crystal & symmetry & system & theory & result \\
\hline
GaRh$_2$Sc$_4$ & #166 & - & r2SCAN & energy above hull (E$_{hull}$) 96 meV per atom; atomization energy per atom 5.02 eV atom⁻¹; N(E$_F$) 0.55 per eV per atom; unenhanced Sommerfeld coefficient γ 9.03 mJ/(mol K²); D$_{calc}$ 5.65 g/cm³ \\
DyCsS$_2$ & #194 & - & r2SCAN+rVV10 & lattice vibrational entropy at 50 K 22.0 J/(mol K); lattice vibrational entropy at 100 K 57.6 J/(mol K); lattice vibrational entropy at 200 K 112.0 J/(mol K); lattice vibrational entropy at 298 K 148.8 J/(mol K); lattice vibrational entropy at 600 K 216.4 J/(mol K); lattice vibrational entropy at 1000 K 266.8 J/(mol K) \\
Rh$_4$ZrSi$_2$ & #62 & - & r2SCAN & energy above hull (E$_{hull}$) 0.0 meV per atom; atomization energy per atom 6.25 eV atom⁻¹; N(E$_F$) 0.45 per eV per atom; unenhanced Sommerfeld coefficient γ 7.35 mJ/(mol K²); D$_{calc}$ 9.32 g/cm³ \\
Fe$_2$LuSi$_2$ & #139 & (100) face, 3.9 Å thick layer & PBEsol+DMFT & electronic specific heat coefficient C$_{el}$/T 51.10 mJ/(mol K²) \\